{"formula": "Rb2Bi3", "sg": "Immm", "xc": "r2SCAN", "magnetic moment per formula unit [μB]": 0.00}
{"formula": "MnFe2CoNi2", "sg": "P2/m", "xc": "PBE", "remark": "another spin order may be lower", "magnetic moment [μB/formula unit]": 11.82}
{"formula": "SrCaMgAs2", "sg": "Cmc21", "xc": "r2SCAN+rVV10", "total magnetic moment per formula unit [μB]": 0.00}
{"formula": "Ca2Bi2Se5", "sg": "P-3m1", "xc": "r2SCAN+rVV10", "net magnetic moment [μB per formula unit]": 0.00}
{"formula": "LaMg9Pd2", "sg": "I41/amd", "xc": "r2SCAN", "net moment [μB/formula unit]": 0.00}
{"formula": "BaMn2O2(AsO4)", "sg": "I4mm", "xc": "r2SCAN", "magnetic moment per formula unit [μB]": 0.00}
{"formula": "LaTiVO6", "sg": "Cm", "xc": "r2SCAN", "magnetic moment [μB per formula unit]": 0.00}
{"formula": "Co2Ag2Ir3", "sg": "Cm", "xc": "HISS", "remark": "another spin order may be lower", "total magnetization per formula unit [μB]": 6.10}
{"formula": "CrAl", "sg": "Fd-3m", "xc": "LDA", "total spin moment per formula unit [μB]": 0.00}
{"formula": "YSc2", "sg": "P6/mmm", "xc": "r2SCAN", "net magnetic moment [μB/formula unit]": 0.00}
{"formula": "TiS", "sg": "P63/mmc", "xc": "r2SCAN", "net magnetic moment [μB per formula unit]": 0.00}
{"formula": "RuBiFe2O6", "sg": "R3", "xc": "PBE+U", "remark": "another spin order may be lower", "net magnetic moment [μB per formula unit]": 0.90}
{"formula": "CaNBr", "sg": "C2/m", "xc": "r2SCAN+rVV10", "net moment per formula unit [μB]": 0.00}
{"formula": "PtCoCu2", "sg": "R3m", "xc": "PBEsol", "remark": "another spin order may be lower", "net magnetic moment [μB/formula unit]": 1.88}
{"formula": "TaMnRuPt", "sg": "Pmmm", "xc": "r2SCAN", "net moment per formula unit [μB]": 0.00}
{"formula": "CsKIBr", "sg": "P3m1", "xc": "PBE", "magnetic moment per formula unit [μB]": 0.00}
{"formula": "Cs3NpO2Cl4", "sg": "C2/c", "xc": "r2SCAN+rVV10", "net magnetic moment [μB/formula unit]": 2.0}
{"formula": "Mo2AlB2", "sg": "P4/mbm", "xc": "r2SCAN", "total magnetic moment per formula unit [μB]": 0.00}
{"formula": "Ca3LaNi2Co2N4", "sg": "Cmm2", "xc": "r2SCAN", "total magnetic moment per formula unit [μB]": 1.04}
{"formula": "Li2Zr5O2", "sg": "R3m", "xc": "r2SCAN", "magnetic moment [μB per formula unit]": 0.00}
{"formula": "FeNi3B2", "sg": "Fmm2", "xc": "PBEsol", "total magnetic moment [μB per formula unit]": 1.79}
{"formula": "Ti2CuAl", "sg": "P4/mmm", "xc": "HSE06", "total spin moment per formula unit [μB]": 2.01}
{"formula": "NaPdNpSe3", "sg": "P21/m", "xc": "r2SCAN+rVV10", "total magnetic moment per formula unit [μB]": 0.00}
{"formula": "Ag2MnV3O10", "sg": "Pm", "xc": "r2SCAN", "remark": "another spin order may be lower", "net magnetic moment [μB per formula unit]": 4.0}